DFT results

With PBEsol+DMFT, we obtain for Sc2MnAlC (C2/m) an electronic heat capacity coefficient γ of 6.215 mJ/(mol K²).

With r²SCAN, we obtain for Cr2Sc2Si2C (C2/m, no. 12) an energy above hull of 0.0 meV/atom, a cohesive energy of 5.11 eV/atom, a states at Fermi level of 0.50 per eV per atom, an unenhanced Sommerfeld coefficient of 8.33 mJ/(mol K²) and a density of 4.29 g/cm³.

With r²SCAN, we obtain for AlPtSr2O6 (P-1, no. 2) an isochoric heat capacity (50 K) of 32 J/(mol K), an isochoric heat capacity (100 K) of 90 J/(mol K), an isochoric heat capacity (200 K) of 163 J/(mol K), an isochoric heat capacity (298 K) of 198 J/(mol K), an isochoric heat capacity (600 K) of 233 J/(mol K) and an isochoric heat capacity (1000 K) of 243 J/(mol K).

Calculations on Pd8In2P (Immm) with r²SCAN yield an energy above hull of 68 meV/atom, a cohesive energy of 4.22 eV/atom, a states at Fermi level of 0.37 per eV per atom, an unenhanced Sommerfeld coefficient of 9.7 mJ/(mol K²) and a density of 10.58 g/cm³.

Calculations on NiUGe (Pnma, no. 62) with r²SCAN yield an energy above hull of 0.0 meV/atom, a cohesive energy of 5.19 eV/atom, a states at Fermi level of 0.67 per eV per atom, an unenhanced Sommerfeld coefficient of 4.74 mJ/(mol K²), a density of 11.41 g/cm³ and a formation energy with spin-orbit coupling of -0.531 eV/atom.

With r2SCAN+rVV10, we obtain for HSeF (P1, no. 1) an energy above hull of 88 meV/atom, a cohesive energy of 3.01 eV/atom, a states at Fermi level of 0.003 per eV per atom, an unenhanced Sommerfeld coefficient of 0.018 mJ/(mol K²) and a density of 3.61 g/cm³.

Calculations on AlAuPt2 (P4/mmm, no. 123) with r²SCAN yield an energy above hull of 101 meV/atom, a cohesive energy of 5.17 eV/atom, a states at Fermi level of 0.13 per eV per atom, an unenhanced Sommerfeld coefficient of 1.20 mJ/(mol K²), a density of 16.69 g/cm³ and a formation energy with spin-orbit coupling of -0.566 eV/atom.

With GGA-PBEsol, we obtain for CoAsTe (Pmn21, no. 31) a lowest optical phonon at the zone centre (negative if imaginary) of 118.7 cm⁻¹, a mean linear thermal expansion coefficient at 300 K of 8.793 10⁻⁶/K, a mean Grüneisen parameter at 300 K of 1.514, a heat capacity at constant pressure at 300 K of 70.95 J/(mol K) and an entropy at 298.15 K of 90.21 J/(mol K).